With r2SCAN, we obtain for Hf<sub>2</sub>RhGe [No. 11] a resistivity times mean free path along worst axis of 17.5 ×10⁻¹⁶ Ω m². Calculations on AgAu2Al2 [P-1] with r2SCAN yield a resistivity times mean free path along worst axis of 20.8 ×10⁻¹⁶ Ω m². With r2SCAN, we obtain for Zr<sub>4</sub>Cu<sub>3</sub> [No. 139] a resistivity times mean free path along worst axis of 22.3 ×10⁻¹⁶ Ω m². Calculations on Hf<sub>2</sub>Zn<sub>3</sub>Ga<sub>3</sub> [No. 47] with r2SCAN yield a resistivity times mean free path along worst axis of 18.6 ×10⁻¹⁶ Ω m². Calculations on Sc<sub>3</sub>Au<sub>2</sub>Ga [No. 123] with r2SCAN yield a resistivity times mean free path along worst axis of 16.4 ×10⁻¹⁶ Ω m². Calculations on Mg5In2Ga5 [C2/m] with r2SCAN yield a resistivity times mean free path along worst axis of 13.7 ×10⁻¹⁶ Ω m². Calculations on La<sub>2</sub>YGa<sub>4</sub> [No. 71] with r2SCAN yield a resistivity times mean free path along worst axis of 58.1 ×10⁻¹⁶ Ω m² and a spin polarisation of current of 20 %. With r2SCAN, we obtain for ScNiRh4In2 [P4/mmm] a resistivity times mean free path along worst axis of 77.0 ×10⁻¹⁶ Ω m². Calculations on Pt2NiSn [I4/mmm] with r2SCAN yield a resistivity times mean free path along worst axis of 24.1 ×10⁻¹⁶ Ω m². Calculations on AmTa<sub>4</sub>O<sub>11</sub> [No. 182] with r2SCAN yield a resistivity times mean free path along worst axis of 551 ×10⁻¹⁶ Ω m² and a spin polarisation of current of 68 %. With r2SCAN, we obtain for Mn5Rh [Cmmm] a resistivity times mean free path along worst axis of 32.6 ×10⁻¹⁶ Ω m² and a spin polarisation of current of -9 %. Calculations on Ba2Ag3Ga4Al [P-4m2] with r2SCAN yield a resistivity times mean free path along worst axis of 35.3 ×10⁻¹⁶ Ω m². With r2SCAN, we obtain for Fe<sub>2</sub>Ni<sub>2</sub>Pd<sub>3</sub> [No. 12] a resistivity times mean free path along worst axis of 13.3 ×10⁻¹⁶ Ω m² and a spin polarisation of current of 76 %. With r2SCAN, we obtain for CuTaVS<sub>4</sub> [No. 74] a resistivity times mean free path along worst axis of 125 ×10⁻¹⁶ Ω m². With r2SCAN, we obtain for Hf6PtZn5 [Immm] a resistivity times mean free path along worst axis of 27.1 ×10⁻¹⁶ Ω m². Calculations on Sc<sub>3</sub>AgAl [No. 63] with r2SCAN yield a resistivity times mean free path along worst axis of 37.6 ×10⁻¹⁶ Ω m² and a spin polarisation of current of -6 %. Calculations on Y<sub>6</sub>PaO<sub>12</sub> [No. 148] with r2SCAN yield a resistivity times mean free path along worst axis of 82.1 ×10⁻¹⁶ Ω m² and a spin polarisation of current of -99 %. With r2SCAN, we obtain for Ca<sub>2</sub>CuZn<sub>3</sub>Ge<sub>4</sub> [No. 115] a resistivity times mean free path along worst axis of 55.5 ×10⁻¹⁶ Ω m². With r²SCAN+rVV10, we obtain for Sn<sub>2</sub>AsSe [No. 166] a resistivity times mean free path along worst axis of 12.5 ×10⁻¹⁶ Ω m². Calculations on Ni<sub>6</sub>RuGa [No. 69] with r2SCAN yield a resistivity times mean free path along worst axis of 12.9 ×10⁻¹⁶ Ω m² and a spin polarisation of current of 48 %. With r2SCAN, we obtain for MgIn8Ga2 [Cmmm] a resistivity times mean free path along worst axis of 12.2 ×10⁻¹⁶ Ω m². With r2SCAN, we obtain for La<sub>3</sub>Ir<sub>2</sub>Si<sub>4</sub> [No. 12] a resistivity times mean free path along worst axis of 33.0 ×10⁻¹⁶ Ω m². Calculations on V<sub>3</sub>W<sub>2</sub>Mo<sub>3</sub> [No. 71] with r2SCAN yield a resistivity times mean free path along worst axis of 10.5 ×10⁻¹⁶ Ω m². Calculations on Ca5P3 [P63/mcm] with r2SCAN yield a resistivity times mean free path along worst axis of 688 ×10⁻¹⁶ Ω m² and a spin polarisation of current of -11 %. Calculations on HgCr<sub>5</sub>Se<sub>8</sub> [No. 12] with r2SCAN yield a resistivity times mean free path along worst axis of 184 ×10⁻¹⁶ Ω m² and a spin polarisation of current of 100 %. Calculations on Tl2Rh2USe6 [C2/m] with r²SCAN+rVV10 yield a resistivity times mean free path along worst axis of 140 ×10⁻¹⁶ Ω m² and a spin polarisation of current of 63 %. Calculations on Ba<sub>2</sub>IrIn [No. 8] with r²SCAN+rVV10 yield a resistivity times mean free path along worst axis of 38.4 ×10⁻¹⁶ Ω m² and a spin polarisation of current of -4 %. With r2SCAN, we obtain for Y<sub>6</sub>ON<sub>5</sub> [No. 12] a resistivity times mean free path along worst axis of 27.7 ×10⁻¹⁶ Ω m². With r2SCAN, we obtain for Hf<sub>5</sub>O<sub>2</sub> [No. 15] a resistivity times mean free path along worst axis of 55.5 ×10⁻¹⁶ Ω m². Calculations on SrIn<sub>2</sub>Ga [No. 129] with r2SCAN yield a resistivity times mean free path along worst axis of 45.2 ×10⁻¹⁶ Ω m². With r2SCAN, we obtain for La<sub>4</sub>Ru<sub>3</sub>C<sub>5</sub> [No. 12] a resistivity times mean free path along worst axis of 118 ×10⁻¹⁶ Ω m². With r2SCAN, we obtain for PtAg [No. 187] a resistivity times mean free path along worst axis of 13.6 ×10⁻¹⁶ Ω m².